Computed values

Within DFT (r2SCAN), Zr3NiPdPtAl3 (space group P-6) is found to have an energy above the convex hull of 2 meV/atom, a cohesion energy of 5.57 eV per atom, an electronic density of states at the Fermi level N(E$_F$) of 0.27 per eV per atom, a bare Sommerfeld coefficient of 5.67 mJ/(mol K²), a mass density of 7.71 g/cm^3 and a heat of formation with spin-orbit effects included of -0.873 eV per atom.
trigonal SrAcOsO$_6$ (space group P-31c) was studied in DFT (r2SCAN), where its energy above the convex hull equals 97 meV/atom, its cohesion energy equals 5.66 eV per atom, its electronic density of states at the Fermi level N(E$_F$) equals 0.50 per eV per atom, its bare Sommerfeld coefficient equals 10.53 mJ/(mol K²), its mass density equals 7.15 g/cm^3 and its heat of formation with spin-orbit effects included equals -2.273 eV per atom.
V5MoAl2 (space group P-4m2) was studied in DFT (r2SCAN), where its energy above the convex hull equals 75 meV/atom, its cohesion energy equals 4.72 eV per atom, its electronic density of states at the Fermi level N(E$_F$) equals 0.90 per eV per atom, its bare Sommerfeld coefficient equals 16.96 mJ/(mol K²) and its mass density equals 6.02 g/cm^3.
Within DFT (r2SCAN), tetragonal Sr$_2$Ga$_5$Ge$_3$ (space group P-4m2) is found to have an energy above the convex hull of 85 meV/atom, a cohesion energy of 3.30 eV per atom, an electronic density of states at the Fermi level N(E$_F$) of 0.25 per eV per atom, a bare Sommerfeld coefficient of 5.9 mJ/(mol K²) and a mass density of 5.66 g/cm^3.